Computed values

We ran r2SCAN+U on the strontium chromium fluoride SrCrF$_{6}$ [R$\bar{3}$] and found that its single-crystal elastic constant C11 is 23.8 GPa, its single-crystal elastic constant C12 is 1.3 GPa, its single-crystal elastic constant C13 is 9.7 GPa, its single-crystal elastic constant C33 is 38.2 GPa, its single-crystal elastic constant C44 is 21.9 GPa and its single-crystal elastic constant C14 is -9.3 GPa.
When triclinic RuCl₂F₅ [P-1] is calculated with HSE, the computed bandgap E$_{g}$ for a single spin orientation is 0.73 eV.
We ran r²SCAN on the (110) face of novgorodovaite (Ca$_{2}$(C$_{2}$O$_{4}$)Cl$_{2}$·2H$_{2}$O) (terminated by Ca over OH) and found that its mean tensile surface stress (τ$_{11}$ + τ$_{22}$)/2 is 0.4 N/m.
When Al$_{2}$GeSe [I$\bar{4}$2d] is calculated with r2SCAN shifted to the HSE06 gap, the n$_{⊥c}$ (λ = 589 nm) is 3.42 and the refractive index along the c axis at 589 nm is 3.52.